| crystal | space group | theory | remark | energy of mixing from KNaMg2P2 and KNaZn2P2 in the P4mm structure [meV/atom] |
|---|---|---|---|---|
| KNaMgZnP2 | Pmm2 | WC | doubtful: it includes the strain energy of another functional's geometry | -4.674 |